compound; symmetry; functional; electrons per atom (filled shells, Y 4d); band centre from the Fermi level (filled shells, Y 4d) [eV]; electrons per atom (filled shells, Zn 3d); band centre from the Fermi level (filled shells, Zn 3d) [eV]; electrons per atom (filled shells, Sn 5s); band centre from the Fermi level (filled shells, Sn 5s) [eV]
SnY2Zn2; Cmmm, orthorhombic; r2SCAN; 2.4; -1.92; 9.9; -7.40; 1.4; -7.63